Simulation summary

Within r2SCAN+rVV10, TaSe2 (P-6m2) is found to have a total magnetic moment per atom of 0.26 Bohr magnetons per atom.
Within r2SCAN+SOC, TaW2Ru2 (I4/mmm) is found to have an E_f of 0.11 eV atom⁻¹.
Cs2TlInCl6 (No. 225) was studied in HSE, where its calculated band gap E_g equals 3.24 eV.
Within r²SCAN, BaCu(CO3)F2 (No. 176) is found to have a root-mean-square displacement of barium along the c axis at 298 K of 0.088 Å, a Ba RMS displacement ⊥ c at 298 K of 0.096 Å, a root-mean-square displacement of copper along the c axis at 298 K of 0.086 Å, a Cu RMS displacement ⊥ c at 298 K of 0.100 Å, a root-mean-square displacement of carbon along the c axis at 298 K of 0.090 Å and a C RMS displacement ⊥ c at 298 K of 0.079 Å.
Within MACE-MPA-0+D3(BJ) (machine-learned potential), ScSb3Se4Te2 (No. 8) is found to have a frequency of the lowest Γ-point optical mode (negative values denote imaginary frequencies) of 46.46 cm-1.
RbAuC2 (No. 123) was studied in GGA-PBEsol, where its Hill shear modulus equals 17.46 GPa, its VRH-averaged elastic modulus E equals 45.11 GPa, its elastic stiffness c11 equals 24.95 GPa, its elastic stiffness c12 equals 13.97 GPa and its elastic stiffness c13 equals 0.41 GPa.
Within r²SCAN, ZrRhAuZn (I-4m2) is found to have a real part ε_1 of the complex permittivity for 633 nm light of 7.1 and an ε_2 at 633 nm of 28.
K2AgRhCl6 (No. 164) was studied in r2SCAN+rVV10 shifted to the HSE06 gap, where its absorption threshold for vertical transitions at α = 1 μm⁻¹ equals 3.12 eV, its calculated blueshift of the absorption onset from the bandgap equals 0.29 eV, its absorption threshold for vertical transitions at α = 10 μm⁻¹ equals 4.42 eV, its direct contribution to the absorption coefficient at 589 nm equals 0.00 per μm and its ideal PCE at 0.5 μm absorber thickness (direct transitions only) equals 3.3 %.